MACE-MPA-0 (machine-learned potential) gives YInOSe2 (space group P4/nmm) a cell volume (10 atoms) of 219.8 Å³ and a volume per atom of 21.98 Å³.
MACE-MPA-0 (machine-learned potential) gives LiNb3O8 (lithium triniobate) (space group P21/c) a cell volume (Z = 4) of 584.3 Å³.
GGA-PBEsol gives CaTl2I4 (space group C2/m) a cell volume (14 atoms) of 560.8 Å³.
r²SCAN gives HfTaNb4Ge6Sb5Te (space group P4mm) a cell volume (Z = 1) of 350.8 Å³.
SevenNet-l3i5 (machine-learned potential) predicts that fluorite zirconium(IV) oxide has a cell volume (12 atoms) of 136.5 Å³.
GGA-PBEsol predicts that K2Ti2O5 (potassium dititanate) (space group C2/m) has a cell volume of 277.9 Å³ and a number of formula units Z of 2.
PET-OMat-S (machine-learned potential) gives Sn6S5 (space group C2/m) a cell volume (22 atoms) of 557.6 Å³ and a volume per atom of 25.34 Å³.
GGA-PBEsol gives NiPd (space group R-3m) a cell volume (hexagonal axes, Z = 3) of 76.15 Å³.